Calculated properties

monoclinic F₆InPd (C2/m); rev-vdW-DF2; cell volume V (16 atoms) 227.3 Å³
cubic lithium hexafluorotitanate (Li₂TiF₆) (Fm3̄m); DFT-PBEsol; unit cell volume (Z = 4) 439.4 Å³
orthorhombic dicobalt germanide (Co₂Ge) (Pnma); PET-OMat-S (machine-learned potential); cell volume V 139.0 Å³; number of atoms in the cell 12
trigonal CsGeIO₆ (P312); DFT-PBE; unit cell volume 157.9 Å³; number of formula units Z 1